CaSe in P6<sub>3</sub>/mmc was studied in HSE06@PBE, where its computed lowest direct bandgap equals 3.406 eV. In the lab, CaSe (NaCl type, Fm-3m) shows a smallest direct gap of 4.9 eV (single crystal, 2 K, direct gap at X point).
Within HSE06@PBE, zinc-blende InP in F-43m ((111) plane strained biaxially by +1.5%) is found to have a computed lowest direct bandgap of 1.105 eV. Experiment gives unstrained InP (sphalerite, F-43m) a band gap of 1.35 eV (at Γ).